Calculated properties

K3HoSi2O7 in P63/mcm
functional: DFT-r2SCAN
valence-band separation E_v1 − E_v2: 0.00 eV

yttrium bismuth oxide YBiO4 in No. 88
functional: DFT-r2SCAN
valence-band separation E_v1 − E_v2: 0.00 eV

magnesium molybdenum nitride Mg3MoN4 in No. 12
functional: DFT-r2SCAN
valence-band separation E_v1 − E_v2: 0.36 eV

LaAcS4 in Cm
functional: r²SCAN+rVV10
valence-band separation E_v1 − E_v2: 0.64 eV

ordered Sr3BiSb0.5P0.5 in No. 14
functional: r²SCAN+rVV10
valence-band separation E_v1 − E_v2: 0.00 eV

Ag2TeS3 in Cmc21
functional: r²SCAN+rVV10
valence-band separation E_v1 − E_v2: 0.00 eV

Y5O4(TeO3)2Cl3 in C2/m
functional: DFT-r2SCAN
valence-band separation E_v1 − E_v2: 0.01 eV

BaGa4O7 in Pmn21
functional: DFT-r2SCAN
valence-band separation E_v1 − E_v2: 0.00 eV

Cs5CuPoO2 in P4/mmm
functional: r²SCAN+rVV10
valence-band separation E_v1 − E_v2: 0.00 eV

potassium neodymium holmium oxide K3Nd2HoO6 in No. 12
functional: DFT-r2SCAN
valence-band separation E_v1 − E_v2: 0.00 eV

monoclinic lanthanum orthotantalate
functional: DFT-r2SCAN
valence-band separation E_v1 − E_v2: 0.00 eV

C16H9NO6 in No. 7
functional: r²SCAN+rVV10
valence-band separation E_v1 − E_v2: 0.00 eV

beta-dibarium titanate
functional: DFT-r2SCAN
valence-band separation E_v1 − E_v2: 0.03 eV

TbWN3 in P21/m
functional: DFT-r2SCAN
valence-band separation E_v1 − E_v2: 0.22 eV

TeBr2 (tellurium(II) bromide) in No. 1
functional: r²SCAN+rVV10
valence-band separation E_v1 − E_v2: 0.59 eV

cesium silver chloride Cs6AgCl5 in No. 12
functional: r²SCAN+rVV10
valence-band separation E_v1 − E_v2: 2.51 eV

ordered Ba0.25Sr0.5Ca0.25S in No. 10
functional: r²SCAN+rVV10
valence-band separation E_v1 − E_v2: 0.00 eV

magnesium hafnium fluoride MgHfF6 in No. 148
functional: DFT-r2SCAN
valence-band separation E_v1 − E_v2: 0.00 eV

potassium sodium protactinium oxide K2NaPaO4 in No. 10
functional: DFT-r2SCAN
valence-band separation E_v1 − E_v2: 0.52 eV

CaAsO3 in P1
functional: DFT-r2SCAN
valence-band separation E_v1 − E_v2: 1.08 eV

LiBe2AlS4 in I-42m
functional: DFT-r2SCAN
valence-band separation E_v1 − E_v2: 0.00 eV

K4ThSe4 in C2/m
functional: r²SCAN+rVV10
valence-band separation E_v1 − E_v2: 0.05 eV

C21H15NS2 in P-1
functional: r²SCAN+rVV10
valence-band separation E_v1 − E_v2: 0.10 eV

thallium cadmium rhodium chloride TlCdRhCl6 in No. 149
functional: r²SCAN+rVV10
valence-band separation E_v1 − E_v2: 0.11 eV

Tl4V2O7 (thallium pyrovanadate) in No. 164
functional: DFT-r2SCAN
valence-band separation E_v1 − E_v2: 0.76 eV

lanthanum silver tin selenide LaAgSnSe3 in No. 63
functional: r²SCAN+rVV10
valence-band separation E_v1 − E_v2: 0.00 eV

Ti(SeO3)2 in No. 146
functional: r²SCAN+rVV10
valence-band separation E_v1 − E_v2: 0.87 eV

Na6CdBr2Cl6 in No. 225
functional: r²SCAN+rVV10
valence-band separation E_v1 − E_v2: 0.00 eV

ullmannite-type BiIrSe
functional: DFT-r2SCAN
valence-band separation E_v1 − E_v2: 0.25 eV

HfTe3O8 in No. 206
functional: DFT-r2SCAN
valence-band separation E_v1 − E_v2: 0.00 eV

Ag2W2O7 in P-1
functional: DFT-r2SCAN
valence-band separation E_v1 − E_v2: 0.15 eV

AgIn3As2S2 in No. 115
functional: r²SCAN+rVV10
valence-band separation E_v1 − E_v2: 0.00 eV